## 1T-platinum(IV) selenide, 2D sheet, 3-layer-thick film
DFT-LDA results
cleavage energy: 0.43 J m-2

## ordered W0.5Mo0.5O3 (space group Pmc2_1, #26), 2D sheet, 2-layer-thick film
r2SCAN+rVV10 results
remark: doubtful: it includes the strain energy of another functional's geometry
cleavage energy: 0.45 J m-2

## tantalum(IV) selenide (space group P6_3/mmc, #194), 2D sheet, 3-layer-thick film
optB88-vdW results
cleavage energy: 0.42 J m-2

## alpha-germanium(II) selenide (space group Pnma, #62), 2D sheet, 3-layer-thick film
rev-vdW-DF2 results
cleavage energy: 0.51 J m-2

## o-silicon diphosphide (space group Pbam, #55), 2D sheet, 2-layer-thick film
r2SCAN+D3(BJ) results
cleavage energy: 0.34 J m-2

## MoPBr (space group P6_3mc, #186), 2D sheet, thickness 1 layer
r2SCAN+D3(BJ)-ATM results
cleavage energy: 0.68 J m-2

## In2Ga4Se3S3 (space group Cm), sheet, 2 layers
PBE+D3(BJ) results
cleavage energy: 0.30 J m-2

## ordered Mo0.5W0.5S2 (space group C2/m, #12), 2D sheet, 2-layer-thick film
SevenNet-0+D3(BJ) (machine-learned potential) results
cleavage energy: 0.53 J m-2

## HfSeTe (space group P3m1, #156), 2D sheet, 2-layer-thick film
PBE+D3(BJ) results
cleavage energy: 0.48 J m-2

## hexagonal H2CdO2, 2D sheet, 3-layer-thick film
r2SCAN+D3(BJ) results
cleavage energy: 0.61 J m-2

## GeBi2Te4 (space group R-3m, #166), 2D sheet, 2-layer-thick film
DFT-LDA results
cleavage energy: 0.36 J m-2

## Sc2Ge2Se5 (space group P-3m1, #164), 2D sheet, 2-layer-thick film
rVV10 results
cleavage energy: 0.35 J m-2

## BiSbSe3 (space group R3m, #160), 2D sheet, 2-layer-thick film
PBE+D3(BJ) results
cleavage energy: 0.42 J m-2

## HfSSe (space group P3m1, #156), 2D sheet, 4-layer-thick film
PET-OMat-S+D3(BJ) (machine-learned potential) results
cleavage energy: 0.43 J m-2

## CuSbPCl (space group P3m1), sheet, 1 layer
PBE+D3(BJ) results
cleavage energy: 0.61 J m-2

## HfSn2S5Se (space group Cm), sheet, 1 layer
PBE+D3(BJ) results
cleavage energy: 0.33 J m-2

## β-anhydrous magnesium chloride (space group P-3m1, #164), 2D sheet, 2-layer-thick film
SevenNet-l3i5+D3(BJ) (machine-learned potential) results
cleavage energy: 0.20 J m-2

## 3R-ZrCl2 (space group R3m), sheet, 5 layers
PET-OMat-S+D3(BJ) (machine-learned potential) results
cleavage energy: 0.33 J m-2

## HfSTe (space group P3m1, #156), 2D sheet, 2-layer-thick film
PBE+D3(BJ) results
cleavage energy: 0.45 J m-2

## Ga3P3H2 (space group R3m, #160), 2D sheet, thickness 1 layer
PBE+D3(BJ) results
cleavage energy: 0.34 J m-2

## Ta2PdS6 (space group C2/m, #12), 2D sheet, thickness 1 layer
PBE+D3(BJ) results
cleavage energy: 0.51 J m-2

## 1T-hafnium(IV) selenide (space group P-3m1, #164), 2D sheet, 2-layer-thick film
DFT-LDA results
cleavage energy: 0.24 J m-2

## ordered InSe0.5S0.5 (space group P-3m1, #164), 2D sheet, 2-layer-thick film
PET-OMat-S+D3(BJ) (machine-learned potential) results
cleavage energy: 0.33 J m-2

## ordered Sb2Se1.5Te1.5 (space group Cm, #8), 2D sheet, 2-layer-thick film
r2SCAN+D3(BJ) results
cleavage energy: 0.31 J m-2